DFT results

Compound & Space group & System & Theory & Average volume per atom [A^3/atom] \\
\hline
cubic Ag1 Au4 La1 & F$\bar{4}$3m, No. 216 & - & LDA & 19.4 \\
WAu3 & Pmmn & - & EAM (force field) & 17.5 \\
NaBaSF & P4/nmm & - & r²SCAN & 22.6 \\
CoAlSi & F-43m & - & MACE-MPA-0 (machine-learned potential) & 13.9 \\
monoclinic Be1 Cd4 S1 Te4 & Cm, No. 8 & - & PET-OMAD-S (machine-learned potential) & 29.7 \\
orthorhombic Cu3 Mg5 & Cmmm, No. 65 & - & r²SCAN & 16.7 \\
trigonal Mn1 O6 Pu1 Rb1 & P312, No. 149 & - & r²SCAN & 16.4 \\
tetragonal O4 Pt1 Ru1 & I4$_{1}$md, No. 109 & - & r²SCAN & 10.7 \\
hexagonal Ga2 Se1 Te1 & P$\bar{6}$m2, No. 187 & - & MACE-MPA-0+D3(BJ) (machine-learned potential) & 27.1 \\
tetragonal Cd1 Pt3 & P4/mmm, No. 123 & - & BEEF-vdW & 16.9 \\
trigonal B1 N2 Sc1 & P3m1, No. 156 & - & GGA-PBEsol & 10.0 \\
Sc8In2AlGa & Imm2 & +1.5% biaxial strain in the (100) plane & r²SCAN & 22.4 \\
orthorhombic Cr2 N4 Nb1 Ti1 & Pmm2, No. 25 & at 4.5 GPa & PET-OMat-S (machine-learned potential) & 9.3 \\
monoclinic S2 Sb3 Sc1 Se4 & Pm, No. 6 & - & r2SCAN+D3(BJ) & 25.9 \\
monoclinic Ge5 La5 Pd2 & C2/m, No. 12 & - & r²SCAN & 25.4 \\
MgPd3Ga2 & P-3m1 & - & r²SCAN & 14.8 \\
tetragonal Fe4 Ge2 Rh2 Si4 Y3 & I4/mmm, No. 139 & - & r²SCAN & 16.3 \\
orthorhombic Fe1 O4 Sb1 & Cmmm, No. 65 & - & HISS & 10.8 \\
Cr2PdPt6 & C2/m & - & r²SCAN & 14.8 \\
rhombohedral Ga4 In1 Sb5 & R3m, No. 160 & - & r2SCAN+rVV10 & 29.7 \\
CaZnO2 & R-3m & - & HSEsol & 15.6 \\
rhombohedral Bi1 O24 P6 Ta3 & R3, No. 146 & - & r²SCAN & 14.6 \\
Ca2PbTe3 & P4/nmm & - & r2SCAN+rVV10 & 32.8 \\
tetragonal Pd1 Si2 V2 & P4/mbm, No. 127 & -0.75% biaxial strain in the (001) plane & PET-OMat-S (machine-learned potential) & 13.5 \\
Ni7GaSb2 & I4/mmm & - & r²SCAN & 13.7 \\
Ta10MoW & C2/m & - & PET-MAD-S 1.6 (machine-learned potential) & 17.7 \\
monoclinic Hf1 O5 V2 & Cc, No. 9 & - & r2SCAN+U & 11.3 \\
rhombohedral C2 Ta1 V2 & R$\bar{3}$m, No. 166 & - & PET-MAD-S 1.6 (machine-learned potential) & 11.0 \\
trigonal Cl6 Hf2 K1 & P$\bar{3}$1m, No. 162 & - & GGA-PBEsol & 26.8 \\
InGaS3 & Cmc21 & -0.75% biaxial strain in the (010) plane & rVV10 & 22.9 \\
orthorhombic As2 Ba2 Hg1 & Cmc2$_{1}$, No. 36 & -1.6% biaxial strain in the (001) plane & PET-OMat-S (machine-learned potential) & 33.3 \\
BaZnSi3O8 & P-1 & - & r²SCAN & 14.6 \\